Simulation summary

According to DFT-r2SCAN, cubic PtScZn2 [Fm-3m, No. 225] (remark: metallic, and in good metals electrons carry most of the heat) has a Pugh ratio (K/G) of 3.12, a longitudinal acoustic velocity of 4.46 km/s, a shear sound velocity of 2.11 km/s, an average acoustic velocity of 2.38 km/s, a TD of 286 K and a κL,min of 0.79 W/mK.
According to DFT-r2SCAN, monoclinic B2CLa2Ru2 [C2/m, No. 12] (remark: metallic, and in good metals electrons carry most of the heat) has a Pugh ratio (K/G) of 2.30, a longitudinal acoustic velocity of 4.95 km/s, a shear sound velocity of 2.59 km/s, an average acoustic velocity of 2.90 km/s, a TD of 337 K and a κL,min of 0.86 W/mK.